First-principles data

crystal; space group; system; functional; remark; result
novgorodovaite (Ca2(C2O4)Cl2·2H2O); -; V_C defect; HSE06; -; "(+1/0) defect level above the top of the valence band 1.45 eV; (+1/0) defect level below the bottom of the conduction band 3.80 eV"
double perovskite Sr2InTaO6; -; Ni_Ta defect; r2SCAN with HSE06 band edges; -; "(−2/−3) defect level above the top of the valence band 3.04 eV; (−2/−3) defect level below the bottom of the conduction band 2.80 eV"
SrSnTeO6; P312, #149; Sn_Te defect; HSE06; -; "(−1/−2) defect level above the top of the valence band 2.10 eV; (−1/−2) defect level below the bottom of the conduction band 2.50 eV"
Be2Si2As3P; C2, #5; Al_Be defect; HSE06; -; "(+1/0) defect level above the top of the valence band 1.55 eV; (+1/0) defect level below the bottom of the conduction band 0.05 eV"
monoclinic ZrO2; -; (Si_Zr–V_Zr) defect complex; PBE0; "the host may rearrange around Si_Zr–v_Zr(0); Si_Zr–v_Zr(-4) may not be converged"; (0/−4) defect level above the top of the valence band 2.07 eV
monoclinic HfO2; -; (Ca_Hf–V_O) defect complex; r²SCAN; -; "(0/−1) defect level above the top of the valence band 3.49 eV; (−1/−2) defect level above the top of the valence band 4.19 eV"
ordered In0.5Ga0.5N; Pmc21, #26; V_In defect; HSE06; -; "(+3/+2) defect level above the top of the valence band 0.74 eV; (+3/+2) defect level below the bottom of the conduction band 0.84 eV; (0/−1) defect level above the top of the valence band 1.15 eV; (0/−1) defect level below the bottom of the conduction band 0.44 eV; (−1/−2) defect level above the top of the valence band 1.57 eV; (−1/−2) defect level below the bottom of the conduction band 0.02 eV"
zinc-blende AlP; F-43m, #216; V_P defect; DD-RSH-CAM; further charges may be stable; "(+3/+1) defect level above the top of the valence band 0.62 eV; (+3/+1) defect level below the bottom of the conduction band 1.88 eV; (+1/0) defect level above the top of the valence band 1.98 eV; (+1/0) defect level below the bottom of the conduction band 0.52 eV; (0/−1) defect level above the top of the valence band 1.99 eV; (0/−1) defect level below the bottom of the conduction band 0.51 eV"